Mg₂RhHg₂ (I4/mmm, No. 139) was studied in r²SCAN, where its Drude plasma frequency equals 6.25 eV, its root mean square (RMS) electron velocity on the Fermi surface equals 9.41 ×10⁵ m/s, its bulk resistivity × electron mean free path equals 12.6 ×10⁻¹⁶ Ω m², its smallest principal plasma frequency equals 5.72 eV, its plasma frequency along the direction where it is highest equals 7.19 eV and its resistivity × MFP along the best axis equals 10.0 ×10⁻¹⁶ Ω m².